Calculated properties

DFT (r2SCAN) predicts that Pt27Cu5 [Cmmm] has a unit-cell volume (Z = 2) of 945.3 Å³.
PET-MAD-S 1.6 (machine-learned potential) gives MoWSi4 [Cmmm] a unit-cell volume of 159.5 Å³ and a number of formula units Z of 2.
DFT (r2SCAN) predicts that As4 Cd3 Hg1 Sb4 [R3m] has a unit cell volume (hexagonal axes) of 922.2 Å³ and a number of formula units Z of 3.
MACE-MPA-0 (machine-learned potential) gives hafnium zirconium tin carbide (HfZrSnC) [P63mc] a cell volume V of 141.5 Å³, a number of atoms in the cell of 8 and a volume per atom of 17.69 Å³.
PET-OMat-S (machine-learned potential) predicts that WPt4Cu3 [I4/mmm] has a cell volume V (16 atoms) of 229.1 Å³.
DFT (r2SCAN) gives P7 Pt4 Si1 [R3] a unit-cell volume (hexagonal axes, Z = 3) of 569.5 Å³ and a volume per atom of 15.82 Å³.
PET-OMat-S (machine-learned potential) gives Ge2 Se1 Sn1 Te2 [Cm] a volume of the unit cell (Z = 2) of 344.3 Å³.
DFT (LDA) gives Br3 I1 Mg2 [P-6m2] a unit cell volume (6 atoms) of 187.1 Å³.
DFT (PBEsol) gives hafnium tungsten silicide (HfW2Si6) [C222] a unit-cell volume of 254.1 Å³ and a number of formula units Z of 2.
r²SCAN+U gives lead iron oxide (PbFe6O10) [F23] a unit-cell volume of 2013 Å³, a number of atoms in the cell of 136 and a volume per atom of 14.80 Å³.
DFT (r2SCAN) gives ScAu7Zn5 [Imm2] a volume of the conventional unit cell of 435.5 Å³ and a number of formula units Z of 2.
DFT (PBEsol) gives lanthanum lutetium yttrium oxide (LaLuY2O6) [Pm] a cell volume (10 atoms) of 137.5 Å³.
DFT (LDA) gives hafnium zirconium nitride (HfZrN2) [P4/mmm] a unit cell volume of 45.59 Å³ and a number of atoms in the cell of 4.
r²SCAN+rVV10 predicts that Cs2TlBiSb2 [Cm] has a cell volume V (Z = 2) of 482.9 Å³.
DFT (r2SCAN) gives the Sc-W compound ScW5 [C2/m] a unit cell volume (12 atoms) of 197.5 Å³ and a volume per atom of 16.46 Å³.
DFT (r2SCAN) predicts that titanium silver boride (Ti2AgB2) [Cmmm] has a unit cell volume of 118.9 Å³ and a number of atoms in the cell of 10.